DFT results

1. BaGa2Te4 [Cccm], at 600 K: r²SCAN+rVV10 lattice thermal conductivity 0.90 W/m-K, isotope-pure lattice thermal conductivity (LTC) 0.90 W/m-K, lattice thermal conductivity κ_L for 100 nm grains 0.73 W/m-K, thermal diffusivity of the lattice 0.76 mm²/s, isochoric heat capacity per unit volume 1.18 MJ/(m³ K), heat-capacity-weighted anharmonic linewidth (% of frequency) 3.3
2. BaPt2Se3 [P4_12_12]: r²SCAN+rVV10 E_hull 38 meV per atom, cohesive energy (E_coh) 4.78 eV/atom, density ρ 7.91 g/cm³, formation energy with SOC -0.991 eV/atom
3. Ni2Pd [I4/mmm]: r²SCAN with spin–orbit coupling m_orb(Ni) for M ∥ c 0.055 Bohr magnetons, Ni orbital moment for magnetization along the a axis 0.060 Bohr magnetons, Pd orbital moment for magnetization along the a axis 0.021 Bohr magnetons
4. Cs2PbZn2Se4 [C2/m]: r²SCAN with spin–orbit coupling spin-orbit-induced spin splitting in the valence band 0.00 meV, valence-band spin-splitting strength α_v 0.00 eV Å, CB spin splitting 0.00 meV, spin-splitting strength α in the conduction band 0.00 eV Å
5. TiPtNiZn [I-4m2], -0.75% uniaxial strain along [100]: LAK average Fermi velocity 2.039 10⁵ m/s
6. KYbP2O7 [P21/c]: r²SCAN density-of-states mass of conduction electrons 9.9 m₀, effective density of states in the conduction band at 300 K 7.8e+20 per cm³, ΔE to next CB (same spin) 0.00 eV, opposite-spin CB edge relative to the overall CB minimum 4.44 eV, hole effective mass m_p* 14 m₀, hole DOS mass m_dh 5.8 m₀
7. Ca4Au5Zn3 [Pm]: r²SCAN C46 -0.7 GPa
8. LiSi2N3 [Cmc21], N vacancy, site 4a at 0 0.23 0.57: r²SCAN with HSE06 band edges (remark: further charges may be stable) zero-phonon line energy E_ZPL for capture of a hole by the defect with charge 0 3.92 eV, structural relaxation energy after a defect of charge 0 captures a hole 1.08 eV, mean phonon energy of the q → q + 1 hole-capture transition with q = 0 69 meV, Huang–Rhys factor (lower bound) for hole capture in the 0 charge state 15.7, classical barrier height E_b for nonradiative h⁺ capture at q = 0 1.85 eV, PL band maximum ħω_max for radiative capture of a VBM hole in charge state 0 2.83 eV
9. MgAg2GeSe4 [Ama2]: HSE06 ΔE_f -0.57 eV/atom
10. Na4PbF6 [Cmcm]: r²SCAN atomic volume 13.5 Å³/atom
11. KAuSe [Cmcm], missing Au atom (v_Au), in the growth that favours it most: r²SCAN+rVV10 with HSE06 band edges formation energy for E_F in the middle of the band gap 0.00 eV
12. CsK2NpO5 [Immm]: r²SCAN with spin–orbit coupling spin-orbit-induced spin splitting in the valence band 0.00 meV, valence-band spin-splitting strength α_v 0.00 eV Å, CB spin splitting 0.00 meV, spin-splitting strength α in the conduction band 0.00 eV Å
13. Pb2(BO3)Br [P321], missing B atom (v_B): r²SCAN with HSE06 band edges (remark: further charges may be stable) FWHM at 300 K of the luminescence from electron capture by a centre of charge -2 0.56 eV
14. Sn2GePb5 [Cmm2]: PBEsol atomic volume 37.1 Å³/atom
15. CaGe2Ir2 [I4/mmm]: HISS DOS within ~0.2 eV of E_F 0.446 states/eV per atom
16. RbCoNpN3 [P-1]: r²SCAN shifted to the HSE06 gap theoretical onset energy in excess of the band gap E_g 0.05 eV, optical absorption edge at 10 μm⁻¹ (direct transitions only) 1.04 eV, absorption coefficient at 589 nm from direct transitions 27 per μm, ideal solar cell efficiency for a 0.5 μm thick absorber with direct absorption only 29.7 %
17. Zn2SnSiSb4 [I-4], temperature: 300, mass of: Zn, mass: 121.8: Boltzmann equation in r²SCAN, with Zn's mass set to 121.8 relative coherence contribution to the lattice thermal conductivity at 300 K (BTE, r2SCAN, one element's mass changed) 0.72 %, four-phonon scattering fraction for heat-carrying modes at 300 K from the Boltzmann transport equation with r2SCAN and an altered atomic mass for one element 9.9 %, mean free path Λ_50 at which the normalized cumulative κ_lat reaches 0.5 (r²SCAN BTE, one element's mass modified, T = 300 K) 209.2 nm, lattice thermal conductivity along the a axis at 300 K from the Boltzmann transport equation in r2SCAN with the atomic mass of one element changed 8.68 W/m-K, phonon thermal conductivity along the b axis at T = 300 K from r²SCAN Boltzmann transport calculations with the mass of one atomic species modified 8.68 W/m-K, κ_L along c at 300 K (r2SCAN BTE, mass of one atomic species changed) 7.67 W/m-K
18. Bi3AsS6 [Cmc2_1]: HSE06 theoretical direct gap E_g^dir 2.08 eV, theoretical band gap with SOC 1.39 eV, theoretical minimum direct band gap with spin-orbit coupling 1.44 eV
19. TbPdZn [P-62m]: r²SCAN (remark: metallic, and in good metals electrons carry most of the heat) B/G 3.60, longitudinal sound velocity 3.76 km/s, shear sound velocity 1.69 km/s, average speed of sound 1.91 km/s, T_Debye 211 K, κ_L,min 0.55 W/m-K
20. anti-Ruddlesden–Popper Ba4As2O: HSE06 with spin–orbit coupling 600 K conductivity-to-relaxation-time ratio (undoped) 5.1e-05 ×10¹⁸ per Ω m s, 900 K conductivity-to-relaxation-time ratio (undoped) 0.0039 ×10¹⁸ per Ω m s
21. Nb2Co3Zn2 [R-3m], no spin: HISS DOS within ~0.4 eV of E_F 0.239 states/eV per atom
22. YFe2Ge2 [I4/mmm]: LDA (remark: doubtful) atomic volume 15.1 Å³/atom
23. Sr2HfRuO6 [I4/m]: r²SCAN atomic volume 12.9 Å³/atom
24. GeO2N [Pm]: r²SCAN refractive index with the optical electric field at polar angle 8° from the z-axis and azimuthal angle 180° from the x-axis 1.519, refractive index with the optical electric field at polar angle 82° from the z-axis and azimuthal angle 0° from the x-axis 1.632, n (E ∥ b) 1.666
25. Cu2InGaTe2Se2 [C2], missing Cu atom (v_Cu), site 2b at 0 0.27 0.5: r²SCAN+rVV10 with HSE06 band edges (0/-) charge transition level above the VBM 0.03 eV, (0/-) charge transition level below the CBM 0.94 eV
26. CuAuTlP2 [Cmcm]: r²SCAN ΔE_f -0.10 eV/atom
27. Hf4ZrMo [C2/m]: r²SCAN real dielectric function ε_1(633 nm) 0.54, Im(ε) at 633 nm 16
28. Au8Zn2Al [C2/m], -2% biaxial strain in the (100) plane: r²SCAN lattice parameter a 14.94 Å, b lattice parameter 4.046 Å, c 6.295 Å, density ρ 15.68 g/cm³, mean nearest-neighbour (NN) spacing 2.659 Å, smallest first-neighbour distance of aluminum 2.646 Å
29. Ba2Pd4CuGa3 [P-4m2]: r²SCAN compression modulus 77 GPa
30. MgTi11O20 [Cm]: r²SCAN+U shifted to the HSE06 gap static index of refraction (electronic only) 2.34, optical dielectric constant 5.49, 589 nm refractive index 2.23, zero-frequency electronic birefringence Δn(0) 0.165, Δn at 589 nm 1.023, optical absorption edge at 1 μm⁻¹ (direct transitions only) 1.54 eV
31. La2MgNiBi [P4/mmm]: r²SCAN+rVV10 DOS at E_F with SOC 0.51 per eV per atom
32. YW4O12 [Fmmm]: r²SCAN+U yttrium electric field gradient (V_zz) -2.43 ×10²¹ V/m², electric field gradient asymmetry η at the yttrium nucleus 0.27